First-principles data

When hole-type charge carriers in tetragonal Ag2Ba2TeSF2 [P4mm, #99] is calculated with HSE06+SOC, the peak thermoelectric power factor per relaxation time at room temperature is 5.4 ×10¹⁰ W/(m K² s), the peak thermoelectric power factor per relaxation time at 600 K is 17 ×10¹⁰ W/(m K² s) and the peak thermoelectric power factor per relaxation time at 900 K is 31 ×10¹⁰ W/(m K² s).
We ran HSE06+SOC on electron carriers in zinc-blende HgTe and found that its peak thermoelectric power factor per relaxation time at room temperature is 0.68 ×10¹⁰ W/(m K² s), its peak thermoelectric power factor per relaxation time at 600 K is 2.1 ×10¹⁰ W/(m K² s) and its peak thermoelectric power factor per relaxation time at 900 K is 4.2 ×10¹⁰ W/(m K² s).
When electron carriers in trigonal ordered Hg0.5Cd0.5Te [P3m1, #156] is calculated with HSE06+SOC, the peak thermoelectric power factor per relaxation time at room temperature is 0.74 ×10¹⁰ W/(m K² s), the peak thermoelectric power factor per relaxation time at 600 K is 2.0 ×10¹⁰ W/(m K² s) and the peak thermoelectric power factor per relaxation time at 900 K is 3.9 ×10¹⁰ W/(m K² s).
We ran HSE06+SOC on holes in Ba2MgF6 [I4/mmm] (remark: The holes are so heavy that they may hop rather than move in bands, which the calculation assumes) and found that its peak thermoelectric power factor per relaxation time at room temperature is 24 ×10¹⁰ W/(m K² s), its peak thermoelectric power factor per relaxation time at 600 K is 33 ×10¹⁰ W/(m K² s) and its peak thermoelectric power factor per relaxation time at 900 K is 34 ×10¹⁰ W/(m K² s).
When electron carriers in tetragonal ZnCu2O4 [I41/amd, #141] is calculated with r²SCAN+SOC (remark: The undoped crystal's own electrons and holes change the coefficient by 10 μV/K or more up to 10¹⁹ per cm³ at 600 K and up to 10²⁰ at 900 K, and the second set's often at heavier doping and lower temperature too. Those values hang on the gap, and on giving electrons and holes the same relaxation time. r2SCAN usually makes a gap too narrow. HSE06 gives these bands a gap of 2.26 eV), the peak thermoelectric power factor per relaxation time at room temperature is 27 ×10¹⁰ W/(m K² s), the peak thermoelectric power factor per relaxation time at 600 K is 66 ×10¹⁰ W/(m K² s) and the peak thermoelectric power factor per relaxation time at 900 K is 93 ×10¹⁰ W/(m K² s).
When electrons in SrGa2P2 [R-3m] is calculated with r²SCAN+SOC (remark: The undoped crystal's own electrons and holes change the coefficient by 10 μV/K or more up to 10¹⁹ per cm³ at 600 K and up to 10¹⁹ at 900 K, and the second set's often at heavier doping and lower temperature too. Those values hang on the gap, and on giving electrons and holes the same relaxation time. r2SCAN usually makes a gap too narrow. HSE06 gives these bands a gap of 0.56 eV), the peak thermoelectric power factor per relaxation time at room temperature is 18 ×10¹⁰ W/(m K² s), the peak thermoelectric power factor per relaxation time at 600 K is 47 ×10¹⁰ W/(m K² s) and the peak thermoelectric power factor per relaxation time at 900 K is 81 ×10¹⁰ W/(m K² s).
We ran r²SCAN+SOC on holes in BaSrTi2N4 [P4mm] (remark: The undoped crystal's own electrons and holes change the coefficient by 10 μV/K or more up to 10¹⁸ per cm³ at 900 K, and the second set's often at heavier doping and lower temperature too. Those values hang on the gap, and on giving electrons and holes the same relaxation time. r2SCAN usually makes a gap too narrow. HSE06 gives these bands a gap of 1.83 eV) and found that its peak thermoelectric power factor per relaxation time at room temperature is 34 ×10¹⁰ W/(m K² s), its peak thermoelectric power factor per relaxation time at 600 K is 82 ×10¹⁰ W/(m K² s) and its peak thermoelectric power factor per relaxation time at 900 K is 120 ×10¹⁰ W/(m K² s).
When electron carriers in monoclinic Sr6Te3SeS2 [C2/m, #12] is calculated with HSE06+SOC, the peak thermoelectric power factor per relaxation time at room temperature is 10 ×10¹⁰ W/(m K² s), the peak thermoelectric power factor per relaxation time at 600 K is 27 ×10¹⁰ W/(m K² s) and the peak thermoelectric power factor per relaxation time at 900 K is 46 ×10¹⁰ W/(m K² s).
When electron carriers in tetragonal ZrBaN2 [P4/nmm, #129] is calculated with r²SCAN+SOC, the maximum power factor per unit relaxation time (PF/τ) for Seebeck magnitudes ≥ 100 μV/K at 900 K is 20 ×10¹⁰ W/(m K² s).
When hole-type charge carriers in orthorhombic InHg2CuS4 [Pmn21, #31] is calculated with r²SCAN+SOC (remark: The undoped crystal's own electrons and holes change the coefficient by 10 μV/K or more up to 10¹⁹ per cm³ at 300 K, up to 10²⁰ at 600 K and up to 10²⁰ at 900 K, and the second set's often at heavier doping and lower temperature too. Those values, of which some even have their sign reversed, hang on the gap, and on giving electrons and holes the same relaxation time. r2SCAN usually makes a gap too narrow. HSE06 gives these bands a gap of 0.73 eV), the maximum power factor per unit relaxation time (PF/τ) for Seebeck magnitudes ≥ 100 μV/K at room temperature is 8.9 ×10¹⁰ W/(m K² s).
When electrons in 3R-WSe2 [R3m] is calculated with r²SCAN+SOC (remark: The undoped crystal's own electrons and holes change the coefficient by 10 μV/K or more up to 10¹⁸ per cm³ at 900 K, and the second set's often at heavier doping and lower temperature too. Those values hang on the gap, and on giving electrons and holes the same relaxation time. r2SCAN usually makes a gap too narrow. HSE06 gives these bands a gap of 1.36 eV), the maximum power factor per unit relaxation time (PF/τ) for Seebeck magnitudes ≥ 100 μV/K at room temperature is 9.1 ×10¹⁰ W/(m K² s).
We ran r²SCAN+SOC on electrons in CaCu2O4 [Pmna] (remark: The undoped crystal's own electrons and holes change the coefficient by 10 μV/K or more up to 10¹⁸ per cm³ at 900 K, and the second set's often at heavier doping and lower temperature too. Those values hang on the gap, and on giving electrons and holes the same relaxation time. r2SCAN usually makes a gap too narrow) and found that its peak thermoelectric power factor per relaxation time at room temperature is 25 ×10¹⁰ W/(m K² s), its peak thermoelectric power factor per relaxation time at 600 K is 48 ×10¹⁰ W/(m K² s) and its peak thermoelectric power factor per relaxation time at 900 K is 58 ×10¹⁰ W/(m K² s).
We ran HSE06+SOC on electron carriers in cubic MoCaSr2O6 [Fm-3m, #225] and found that its peak thermoelectric power factor per relaxation time at room temperature is 20 ×10¹⁰ W/(m K² s), its peak thermoelectric power factor per relaxation time at 600 K is 53 ×10¹⁰ W/(m K² s) and its peak thermoelectric power factor per relaxation time at 900 K is 76 ×10¹⁰ W/(m K² s).
We ran r²SCAN+SOC on hole-type charge carriers in cubic ordered ZnTe0.75Se0.25 [P-43m, #215] and found that its peak thermoelectric power factor per relaxation time at room temperature is 5.8 ×10¹⁰ W/(m K² s), its peak thermoelectric power factor per relaxation time at 600 K is 17 ×10¹⁰ W/(m K² s) and its peak thermoelectric power factor per relaxation time at 900 K is 35 ×10¹⁰ W/(m K² s).
We ran HSE06+SOC on hole-type charge carriers in monoclinic TlHP2O7 [P21/c, #14] (remark: The holes are so heavy that they may hop rather than move in bands, which the calculation assumes) and found that its peak thermoelectric power factor per relaxation time at room temperature is 11 ×10¹⁰ W/(m K² s), its peak thermoelectric power factor per relaxation time at 600 K is 12 ×10¹⁰ W/(m K² s) and its peak thermoelectric power factor per relaxation time at 900 K is 12 ×10¹⁰ W/(m K² s).
When electron carriers in triclinic In2ZnTeSe3 [P1, #1] is calculated with r²SCAN+SOC, the maximum power factor per unit relaxation time (PF/τ) for Seebeck magnitudes ≥ 100 μV/K at room temperature is 1.5 ×10¹⁰ W/(m K² s), the maximum power factor per unit relaxation time (PF/τ) for Seebeck magnitudes ≥ 100 μV/K at 600 K is 4.0 ×10¹⁰ W/(m K² s) and the maximum power factor per unit relaxation time (PF/τ) for Seebeck magnitudes ≥ 100 μV/K at 900 K is 9.7 ×10¹⁰ W/(m K² s).